DFT results

| Compound | Symmetry | Theory | Remark | Magnetic moment per formula unit [μB] |
|---|---|---|---|---|
| MnTl₂GeCl₆ | No. 148 | BEEF-vdW | not the ground state | 5.0 |
| NiCa₂H₆ | No. 225 | DFT (r2SCAN) | - | 0.00 |